DFT results

compound	symmetry	system	theory	result
Sm-Ga compound SmGa2	P6/mmm	-	r²SCAN	bulk modulus 80 GPa
Cu-In-Bi compound Cu2InBi3	Amm2	-	r²SCAN	mass per unit volume 9.811 g/cm3; average nearest-neighbor distance 2.818 Å; a-axis lattice constant 3.317 Å; b 5.040 Å; unit-cell edge length c 17.59 Å; average Cu-site bond length (first coordination sphere) 2.966 Å
CoRhSi	Cmcm	-	r²SCAN	magnetic moment 0.0 Bohr magnetons per atom
TiY4O4Se4	C2/m	-	r²SCAN shifted to the HSE06 gap	n (E ∥ b, λ = 589 nm) 1.88; refractive index at 589 nm at 10° to the c axis 2.52; principal refractive index at 589 nm (axis close to the bc-plane normal) 2.60
cesium lead selenide Cs2Pb2Se3	C2/c	-	r²SCAN+rVV10	calculated direct band gap 1.42 eV; calculated E_g (with SOC) 1.07 eV
Ca2GaVO6	P21/c	at 300 K	r²SCAN	κ_L ∥ a (within one 100 nm grain) 3.5 W/(m K); κ_L ∥ b (within one 100 nm grain) 3.4 W/(m K); intragrain lattice thermal conductivity along c for a grain size of 100 nm 3.6 W/(m K)
sodium manganese indium chloride NaMnInCl6	P42nm	-	r²SCAN+U+rVV10	magnitude of e²qQ/h at the Mn site 7.20 MHz; position of the highest-frequency peak in the manganese NQR spectrum 2.00 MHz; EFG V_zz (In) -2.21 ×10²¹ V/m²; electric field gradient asymmetry η at the indium nucleus 0.77; magnitude of e²qQ/h at the In site 41.2 MHz; position of the highest-frequency peak in the indium NQR spectrum 6.53 MHz
Sr3Li4Si2N6	C2/m	-	r²SCAN	11 component of the elastic stiffness tensor in Voigt notation 180 GPa; 12 component of the elastic stiffness tensor in Voigt notation 66.3 GPa; 13 component of the elastic stiffness tensor in Voigt notation 63.3 GPa; 22 component of the elastic stiffness tensor in Voigt notation 167 GPa; 23 component of the elastic stiffness tensor in Voigt notation 51.9 GPa; 33 component of the elastic stiffness tensor in Voigt notation 189 GPa